First-principles data

| Crystal | Symmetry | Method | Maximum ρλ over the transport axes [×10⁻¹⁶ Ω m²] |
|---|---|---|---|
| YPd2ZnGa2 | P-3m1 | DFT (r2SCAN) | 18.7 |
| Cu3Zn3Ga | Cmmm, orthorhombic | DFT (r2SCAN) | 9.98 |